Compound  Space group  Theory  Remark  Total magnetic moment per formula unit [μB]
RuRhAgCu  #216  PBEsol  another spin order may be lower  1.16
K2HgTe  #225  r2SCAN  -  0.00
Pb2S4O6(SO4)  C2  PBE  -  0.00
α-Rh2O3  -  r2SCAN  -  0.00
CaNi5N4  P4/m  r2SCAN  -  0.00
NaZn3InTe5  #198  r2SCAN+rVV10  -  0.00
La2Ce3N6  #12  r2SCAN  -  0.00
Ag15InAl16Se24S8  #1  HSEsol  -  0.00
PtPd4CoSi3  #6  RPBE  another spin order may be lower  1.16
CoNiRh2  #119  r2SCAN  -  4.90
CoSn3F3  R3m  r2SCAN+rVV10  -  0.00
VNiAs  #62  r2SCAN  -  0.00
Sc4Rh7Si6  #229  PBE  -  0.00
MnGeN2  P3m1  PBE  not the ground state; doubtful  2.41
Mn2CoBe3  #194  r2SCAN  -  0.00
MnPtO3  #148  SCAN  -  0.00